When Fe on C (graphite) is measured, the work of adhesion is 3.62 J/m² (1823 K, liquid metal, carbon-free melt, non-equilibrium contact). r²SCAN+rVV10 gives Fe(110)/diamond-structured C(111) (remark: this method failed its lab check) a separation work of 2.48 J/m², a work of adhesion (limited to the metal's work of cohesion) of 2.48 J/m² and a contact angle of 97 degrees.
r²SCAN+rVV10 predicts that SrHg(100) [Pm-3m] on top of CsPbBr3(100) [Pm-3m] (remark: this method failed a lab check: work of separation) has an ideal work of separation (W_sep) of 0.966 J/m².
r²SCAN+rVV10 gives F-43m AlP(110) on Fm-3m RbCl(100) an ideal work of separation (W_sep) of 0.31 J/m², a shortest distance across the interface of 2.30 angstrom and an interfacial dipole of 1.88 eV.
r²SCAN+rVV10 gives Mo(100) [Im-3m] on top of CuAlTe2(001) [I-42d] (remark: this method failed a lab check: work of separation) an ideal work of separation (W_sep) of 2.49 J/m².